Simulation summary

We ran DFT (PBEsol) on Ru1 Ti2 in P$\bar{3}$m1 (remark: another spin order may be lower) and found that its magnetic moment per formula unit is 0.76 μB.
We ran r²SCAN+rVV10 on Al3 S6 Y1 in R$\bar{3}$m (remark: the magnetic order is undecided) and found that its total spin moment per formula unit is 0.44 μB.
When Ir2 Mg1 P2 in I4/mmm is calculated with r2SCAN meta-GGA, the net moment per formula unit is 0.00 μB.
When Co8 Ir1 in I4/mmm is calculated with HSEsol, the total moment μ$_{tot}$ is 16.42 μB per formula unit.
When Ga2 Mn1 Rh3 in P$\bar{3}$m1 is calculated with HSEsol, the net magnetic moment is 4.81 μB per formula unit.
We ran DFT-LDA on Y2Co2Sn in P2/m (remark: another spin order may be lower) and found that its net moment is 1.34 μB/formula unit.
We ran HSE06 hybrid DFT on CsBeVS3 in P21/m (remark: the magnetic order is undecided) and found that its total spin moment is 2.00 μB/formula unit.
We ran r2SCAN meta-GGA on alpha-ThSi$_2$ and found that its magnetic moment per formula unit is 0.00 μB.